DFT results

Formula & Symmetry & Case & Theory & Remark & Result & experiment \\
\hline
Ta$_{4}$NbW & P4/mmm & - & r2SCAN meta-GGA & - & maximum phonon energy 26 meV & - \\
SmCrGe$_{3}$ & P6$_{3}$/mmc & - & r2SCAN meta-GGA & metallic, and in good metals electrons carry most of the heat & Pugh ratio (K/G) 1.65; compressional wave velocity 4.55 km s⁻¹; transverse sound velocity 2.63 km s⁻¹; mean acoustic wave velocity 2.92 km s⁻¹; Θ$_{D}$ 327 K; κ$_{ph}$,min 0.77 W/mK & - \\
Bi$_{2}$NiTeO$_{8}$ & Cmmm & - & r2SCAN+U & - & Te 5s orbital occupancy per atom 0.7; normalized first moment of the occupied Te 5s projected density of states about E$_{F}$ -10.86 eV; Te 5p orbital occupancy per atom 1.3; normalized first moment of the occupied Te 5p projected density of states about E$_{F}$ -6.60 eV; O 2p orbital occupancy per atom 5.0; normalized first moment of the occupied O 2p projected density of states about E$_{F}$ -3.73 eV & - \\
RbPbSbBr$_{6}$ & P312 & - & r2SCAN+rVV10 & - & calculated bandgap 2.94 eV & - \\
tau-MnAl & P4/mmm & -0.8% biaxial strain in the (110) plane & HSE06 hybrid DFT & - & total magnetic moment per atom 1.83 Bohr magnetons per atom & - \\
film of Fm$\bar{3}$m Ag(100) on Fdd2 Sr$_{3}$P$_{4}$(010) & - & - & r2SCAN+rVV10 & - & minimum distance across the interface d$_{min}$ 2.58 angstrom; interfacial dipole 1.54 eV & - \\
Rh(001) on top of rhombohedral trifluoride-type AlF$_{3}$(11$\bar{2}$0) & - & - & r2SCAN+rVV10 & this method failed a lab check: a work of adhesion's change between two substrates & W$_{sep}$ 0.490 J/m^2; adhesion work (no more than twice the surface energy of the metal) 0.492 J/m^2; contact angle θ 147 deg & - \\
BiGaO$_{3}$ & R$\bar{3}$ & (11$\bar{2}$0) surface plane, 5.2-Å-thick slab & r2SCAN meta-GGA & - & surface electron affinity 2.96 eV & - \\
CsCaBiI$_{6}$ & P312 & - & r2SCAN+rVV10 & - & magnitude of e²qQ/h at the Ca site 0.116 MHz; highest-frequency Ca NQR line 0.025 MHz; principal EFG component V$_{zz}$ at the Bi site -2.03 ×10²¹ V/m²; EFG asymmetry (Bi) 0.00; magnitude of e²qQ/h at the Bi site 20.7 MHz; highest-frequency Bi NQR line 3.45 MHz & - \\
TiO$_{2}$ & Pbcn & (001) surface plane & r2SCAN meta-GGA & - & surface energy per unit area 1.28 J/m^2 & TiO2 (rutile, P42/mnm): mean surface energy 2.2 J/m² (anhydrous surface) \\
PbYInCl$_{6}$ & P$\bar{3}$1c & - & r2SCAN+rVV10 shifted to the HSE06 gap & - & refractive index extrapolated to infinite wavelength 1.90; high-frequency dielectric constant 3.63; refractive index at 589 nm 1.97; long-wavelength birefringence 0.049; birefringence at 589 nm 0.052; Abbe value 20 & - \\
YScSbTe & R3m & - & r2SCAN+rVV10 & - & calculated bandgap 0.00 eV & - \\
interface of Ga$_{0.625}$Al$_{0.375}$As with Ge$_{0.96875}$Si$_{0.03125}$ (substrate: Ge(110)) & - & - & HSE06 + SOC & this method failed a lab check: barrier for electrons & CBM of the second layer relative to the first layer -0.262 eV & - \\
PbCdUO6 & P312 & - & r2SCAN meta-GGA & - & E$_{form}$ -2.00 eV atom⁻¹ & - \\
Cs2NaScH6 & Fm-3m & (110) surface, 9.4 Å film & r2SCAN meta-GGA & - & E$_{vac}$ − E$_{VBM}$ 5.15 eV & - \\
In0.1875Al0.8125As0.375Sb0.625/GaSb on GaSb(001) & - & - & HSE06 + SOC & - & VBM of the first layer relative to the second layer -0.527 eV; calculated band gap of the first layer 1.430 eV; calculated band gap of the second layer 0.589 eV & - \\
Li$_{2}$Si$_{2}$O$_{5}$ & Ccc2 & - & PBEsol, with HSE06's band energies & - & relative contribution of acoustic phonons to the resistivity for conduction electrons, to the nearest 5 per cent 20 %; electron momentum relaxation time 30 fs; μ$_{e}$ (best axis, full e–ph matrix elements) 99 cm²/(V s); magnitude of the Seebeck coefficient at an electron concentration of 10¹⁸ cm⁻³ in that model 370 μV/K; DOS effective mass m*$_{d}$ of electrons with HSE06 band energies 0.56 m0; n-type weighted mobility μ$_{n}$(m$_{d}$*/m$_{0}$)^(3/2) 38 cm²/(V s) & - \\
In$_{2}$NP & P3m1 & +1.5% equibiaxial strain in (0001) & r2SCAN meta-GGA & - & min. optical phonon freq. at Γ (imag. as negative) 43.82 cm⁻¹ & - \\
Cr$_{3}$Fe$_{3}$GeAs$_{2}$ & P$\bar{6}$2m & - & r2SCAN + SOC & - & orbital magnetic moment of iron with spins along the a axis 0.050 Bohr magnetons & - \\
kermesite (Sb2OS2) & P-1 & self-trapped hole & r2SCAN+rVV10 & no self-trapped carrier was found & trapping energy 0.00 eV & - \\
Sr$_{2}$ZrTaO$_{6}$ & P$\bar{1}$ & neutral O vacancy (site 3 of 3), supercell size: 30 atoms & DFT (PBEsol) & - & density of states within about 0.4 eV of the Fermi energy 0.281 states/eV per atom & - \\
Mn(HF2)2 & Fddd & - & r2SCAN+U & - & principal EFG component V$_{zz}$ at the Mn site -1.43 ×10²¹ V/m²; EFG asymmetry (Mn) 0.10; magnitude of e²qQ/h at the Mn site 11.4 MHz; highest-frequency Mn NQR line 3.41 MHz; principal EFG component V$_{zz}$ at the H site 0.88 ×10²¹ V/m²; EFG asymmetry (H) 0.01 & - \\
Cu$_{2}$CdSiTe$_{2}$S$_{2}$ & C2 & - & r2SCAN meta-GGA & - & static dielectric constant κ 11.4 & - \\
WBe12 & I4/mmm & (110) surface, ending in 2 Be over 2 Be and 2 Be & r2SCAN meta-GGA & - & work function φ 5.26 eV & - \\